First-principles data

With r²SCAN, we obtain for a neutral La monovacancy in LaYCu<sub>2</sub>O<sub>2</sub>Te<sub>2</sub> (P4mm) (La-rich) a formation energy without structural relaxation of 8.57 eV. Calculations on a neutral Ho vacancy in HoFe4Al8 (I4/mmm) (Ho-rich) with r²SCAN yield a formation energy without structural relaxation of 3.93 eV and a change in net magnetisation with 4f moments omitted of 1.3 μ_B. With r²SCAN, we obtain for a neutral Co monovacancy in ZrCo<sub>2</sub>Si<sub>2</sub> (I4/mmm) (Co-rich) a formation energy without structural relaxation of 1.94 eV and a Δμ<sub>tot</sub> of 0.0 μ_B. Calculations on a neutral P monovacancy in Nb<sub>2</sub>(PO<sub>4</sub>)<sub>3</sub> (C2/c) (Wyckoff position 8f (0.14, 0.11, 0.74), in the P-rich limit) with r²SCAN yield a formation energy without structural relaxation of 11.11 eV. Calculations on a neutral Si monovacancy in ScFeSi (Pnma) (Si-rich) with r²SCAN yield a formation energy without structural relaxation of 3.11 eV and a Δμ<sub>tot</sub> of 1.4 μ_B. With r²SCAN, we obtain for a neutral La monovacancy in La<sub>3</sub>Ni<sub>3</sub>Zn (Cmcm) (Wyckoff position 8f (0, 0.29, 0.1), in the La-rich limit) a formation energy without structural relaxation of 2.59 eV and a Δμ<sub>tot</sub> of 0.0 μ_B. With r²SCAN, we obtain for a neutral Ta monovacancy in ordered LiTa<sub>0.5</sub>Nb<sub>0.5</sub>O<sub>3</sub> (R3) (Ta-rich) a formation energy without structural relaxation of 20.43 eV and a Δμ<sub>tot</sub> of 1 μ_B. Calculations on a neutral C monovacancy in Sc<sub>3</sub>C<sub>4</sub> (P4/mnc) (4e (0, 0, 0.46), C-rich environment) with r²SCAN yield a formation energy without structural relaxation of 1.34 eV and a Δμ<sub>tot</sub> of 0.0 μ_B. Calculations on a neutral Y monovacancy in Y<sub>5</sub>Ge<sub>4</sub> (Cmce) (lattice site 4a (0 0 0), μ_Y at the Y-rich limit) with r²SCAN yield a formation energy without structural relaxation of 3.36 eV. With r²SCAN, we obtain for a neutral Ca monovacancy in Ca<sub>2</sub>Si<sub>5</sub>N<sub>8</sub> (Cc) (lattice site 4a (0.11 0.25 0.7), μ_Ca at the Ca-rich limit) a formation energy without structural relaxation of 7.87 eV and a Δμ<sub>tot</sub> of 2 μ_B. With r²SCAN+rVV10, we obtain for a neutral Ga monovacancy in α-GaTe (under Ga-rich conditions, 4i site with fractional coordinates 0.26, 0, 0.7) a formation energy without structural relaxation of 2.74 eV. With r²SCAN, we obtain for a neutral Si monovacancy in full-Heusler Co<sub>2</sub>FeSi (Si-rich) (remark: ends as Co on Si's site beside a vacancy of Co) a formation energy without structural relaxation of 2.86 eV and a Δμ<sub>tot</sub> of -1.6 μ_B.